A substitutional As impurity at the S site (next to 4 Ag and 2 Y) in CaYAgS₃ (C2/m) (on 1 of 18 sublattice sites) was studied in GGA-PBEsol, where its substitution energy equals 1.87 eV. Within DFT-LDA, a substitutional Bi impurity at the Mo site (site 2 of 2) in TiMo₂S₆ (Cm) (on 1 of 6 sublattice sites) (remark: doubtful: it includes the strain energy of another functional's geometry) is found to have a substitution energy of 4.82 eV. A substitutional Ag impurity at the Pt site in Rh₂Pt (P3̄m1) (on 1 of 9 sublattice sites) was studied in r²SCAN+SOC (remark: doubtful: it includes the strain energy of another functional's geometry), where its substitution energy equals 0.77 eV. Sb substituting for Te (site 2 of 4) in WMoS2Te2 (Pm) (1 in 8) was studied in PET-OMat-S (machine-learned potential) (remark: doubtful: it includes the strain energy of another functional's geometry), where its substitution energy equals 0.90 eV. Within r²SCAN+SOC, a substitutional Na impurity at the Cu site in rhombohedral perovskite LaCuO₃ (on 1 of 8 sublattice sites) (remark: doubtful: it includes the strain energy of another functional's geometry) is found to have a substitution energy of -0.01 eV. Within GGA-PBEsol, Bi substituting for Ge in IrNiGe2Si2 (R-3m) (1 in 8) is found to have a substitution energy of 1.70 eV. A substitutional As impurity at the S site (4-fold site) in BiSbOS₂ (Cmme) (on 1 of 12 sublattice sites) was studied in rVV10 (remark: doubtful), where its substitution energy equals 1.34 eV. Within DFT-LDA, Ba substituting for Cs (8-fold site) in Cs3MnH5 (I4/mcm) (1 in 12) (remark: doubtful: it includes the strain energy of another functional's geometry) is found to have a substitution energy of -0.79 eV. Within HSE06 hybrid DFT, Ga substituting for Zn (site 2 of 3) in Sr2Zn4AlSn3 (C222) (1 in 12) is found to have a substitution energy of 0.20 eV. Within PET-OMat-S (machine-learned potential), Au substituting for Co in TaCoNiSi3 (R3m) (1 in 4) is found to have a substitution energy of 2.48 eV. Cr substituting for Mo (site 1 of 3) in Mo3SnS7Te (P3m1) (1 in 9) was studied in SevenNet-0 (machine-learned potential) (remark: doubtful: it includes the strain energy of another functional's geometry), where its substitution energy equals 1.48 eV. Within r²SCAN+SOC, Na substituting for Zr (9-fold site) in Zr3Ga5 (Cmcm) (1 in 12) (remark: doubtful: it includes the strain energy of another functional's geometry) is found to have a substitution energy of 2.36 eV. Nb substituting for Hf (14-fold site) in Hf6CoP2 (P31m) (1 in 18) was studied in r2SCAN meta-GGA, where its substitution energy equals 0.08 eV. A substitutional Nb impurity at the W site in WCrFe (Imma) (on 1 of 12 sublattice sites) was studied in DFT-LDA (remark: doubtful: it includes the strain energy of another functional's geometry), where its substitution energy equals -0.10 eV. Au substituting for Pt (next to 8 Ni and 4 Pt) in Pt3Ni5 (Cmmm) (1 in 12) was studied in N12 (remark: doubtful: it includes the strain energy of another functional's geometry), where its substitution energy equals 0.53 eV. A substitutional Mo impurity at the Ta site in TaIr₂Cu (P4/mmm) (on 1 of 8 sublattice sites) was studied in GGA-PBEsol, where its substitution energy equals 2.05 eV. Within HSE06 hybrid DFT, a substitutional Ag impurity at the Co site (14-fold site) in RuCo₂Ni₂Al₅ (Cm) (on 1 of 6 sublattice sites) (remark: doubtful) is found to have a substitution energy of 1.52 eV. Si substituting for Ge in GdNiAl4Ge2 (R-3m) (1 in 8) was studied in SevenNet-l3i5 (machine-learned potential), where its substitution energy equals 0.24 eV. Within DFT-LDA, a substitutional Sb impurity at the Mg site in MgCN₂ (magnesium carbodiimide) (P6₃/mmc) (on 1 of 18 sublattice sites) (remark: doubtful: it includes the strain energy of another functional's geometry) is found to have a substitution energy of 6.50 eV. A substitutional Ag impurity at the Cu site in Hf₂CuAs₄ (P4̄m2) (on 1 of 4 sublattice sites) was studied in HSE06 hybrid DFT, where its substitution energy equals 0.57 eV. Within MS1, Sb substituting for W in WAlO4 (Cmmm) (1 in 4) is found to have a substitution energy of 1.72 eV. Within HSE06 hybrid DFT, a substitutional As impurity at the Se site (site 2 of 3) in Pb₇S₄Se₃ (P1) (on 1 of 6 sublattice sites) (remark: doubtful: it includes the strain energy of another functional's geometry) is found to have a substitution energy of 1.48 eV. Within PET-OMat-S (machine-learned potential), a substitutional Al impurity at the Si site (site 4 of 4) in Sn₃Si₄Ge₇ (Imm2) (on 1 of 8 sublattice sites) is found to have a substitution energy of 0.00 eV. Within DFT-LDA, a substitutional Ru impurity at the Pb site (site 2 of 2) in Pb₃O₄ (lead tetroxide) (Pbam) (on 1 of 12 sublattice sites) is found to have a substitution energy of 2.53 eV.